First-principles data

r2SCAN+U gives MgFe$_2$Mo$_2$O$_8$Cl$_2$ [No. 12] an energy above the convex hull of 17 meV atom⁻¹ and a ρ of 3.48 g/cm3.
r2SCAN+rVV10 predicts that NaAgPuCl$_6$ [No. 163] has an energy above the convex hull of 8 meV atom⁻¹, a cohesive energy (E$_{coh}$) of 3.58 eV/atom, a ρ of 4.19 g/cm3 and a formation energy with SOC of -1.823 eV/atom.